Simulation summary

Within r²SCAN, YPt2Zn9 (I41/amd) is found to have an average Y Bader charge of 1.71 e, an average Pt Bader charge of -1.25 e and an average Zn Bader charge of 0.09 e.

MgFeRh4Zn2 (P4/mmm) was studied in r²SCAN, where its average Mg Bader charge equals 1.60 e, its average Fe Bader charge equals 0.74 e, its average Rh Bader charge equals -0.76 e and its average Zn Bader charge equals 0.36 e.

Within r²SCAN, La2YHfN4 (P2/m) is found to have an average La Bader charge of 1.63 e, an average Y Bader charge of 1.94 e, an average Hf Bader charge of 2.29 e and an average N Bader charge of -1.88 e.

LiFeAs (P4/nmm) was studied in r²SCAN, where its average Li Bader charge equals 0.88 e, its average Fe Bader charge equals 0.40 e and its average As Bader charge equals -1.28 e.

Within r2SCAN+rVV10, Na2MnHf2Se6 (C2/m) is found to have an average Na Bader charge of 0.86 e, an average Mn Bader charge of 1.20 e, an average Hf Bader charge of 2.13 e and an average Se Bader charge of -1.20 e.

Within r²SCAN, U4Al7Si5 (I4/mmm) is found to have an average U Bader charge of 0.88 e, an average Al Bader charge of 0.15 e and an average Si Bader charge of -0.91 e.

LaP7 (P21/c) was studied in r²SCAN, where its average La Bader charge equals 1.79 e and its average P Bader charge equals -0.26 e.

Within r2SCAN+rVV10, RhPtAu2Bi6 (P21/c) is found to have an average Rh Bader charge of -0.48 e, an average Pt Bader charge of -0.85 e, an average Au Bader charge of -0.59 e and an average Bi Bader charge of 0.42 e.

La4SnGeTe2 (P2/m) was studied in r2SCAN+rVV10, where its average La Bader charge equals 1.55 e, its average Sn Bader charge equals -1.72 e, its average Ge Bader charge equals -1.87 e and its average Te Bader charge equals -1.31 e.

LaMgCu2Si2 (P-3m1) was studied in r²SCAN, where its average La Bader charge equals 1.47 e, its average Mg Bader charge equals 1.62 e, its average Cu Bader charge equals -0.61 e and its average Si Bader charge equals -0.93 e.

Hf3FeCo8 (R3m) was studied in r²SCAN, where its average Hf Bader charge equals 1.48 e, its average Fe Bader charge equals 0.16 e and its average Co Bader charge equals -0.57 e.

TaNiS5 (Cmcm) was studied in r2SCAN+rVV10, where its average Ni Bader charge equals 0.71 e, its average Ta Bader charge equals 2.11 e and its average S Bader charge equals -0.56 e.